r2SCAN+U gives BaNpHfO6 in P-31c a conventional cell volume of 307.1 Å³ and a number of atoms in the cell of 18.
DFT (PBEsol) predicts that LiLa2C3O9F in No. 187 has a volume of the conventional unit cell of 186.3 Å³, a number of atoms in the cell of 16 and a volume per atom of 11.65 Å³.
DFT (PBEsol) gives Ti2S in No. 194 a unit cell volume of 93.15 Å³ and a number of formula units Z of 2.
optB86b-vdW gives YTiPtPd in F-43m a unit cell volume (Z = 4) of 292.9 Å³.
DFT (PBEsol) gives PbCaHf2O6 in No. 25 a unit cell volume of 138.3 Å³ and a number of formula units Z of 1.
vdW-DF3-opt1 gives CaAuO2 in No. 12 a volume of the conventional unit cell (16 atoms) of 221.4 Å³.
PET-OMAD-S (machine-learned potential) gives Mg2Ge4TeS2Se3 in No. 8 a volume of the conventional unit cell of 511.4 Å³, a number of formula units Z of 2 and a volume per atom of 21.31 Å³.
PET-OMAD-S (machine-learned potential) predicts that wakefieldite (YVO4) has a unit cell volume of 315.2 Å³ and a number of formula units Z of 4.
MS0 gives Sc2S in No. 186 a volume of the unit cell of 125.2 Å³ and a number of atoms in the cell of 6.
r2SCAN meta-GGA predicts that RbPuF6 in R-3 has a unit-cell volume (hexagonal axes) of 408.5 Å³ and a number of formula units Z of 3.
PBE+U gives MnV2O5 in No. 15 a volume of the conventional unit cell of 354.2 Å³ and a number of atoms in the cell of 32.
r2SCAN+rVV10 predicts that HgZnPo2 in No. 122 has a unit-cell volume of 548.8 Å³ and a number of formula units Z of 4.
MACE-MPA-0+D3(BJ) (machine-learned potential) gives CuAg3Zn2Si2S8 in P1 a volume of the unit cell (Z = 1) of 317.9 Å³ and a volume per atom of 19.87 Å³.
MACE-MPA-0 (machine-learned potential) predicts that SrCaPt3O8 in R3m has a unit cell volume (hexagonal axes) of 550.8 Å³, a number of formula units Z of 3 and a volume per atom of 14.12 Å³.
EAM (force field) gives Ni2AuAl5 in No. 3 a cell volume V of 123.7 Å³ and a number of atoms in the cell of 8.
SevenNet-l3i5 (machine-learned potential) predicts that Ga2GeSiO7 in No. 8 has a unit cell volume (22 atoms) of 251.5 Å³ and a volume per atom of 11.43 Å³.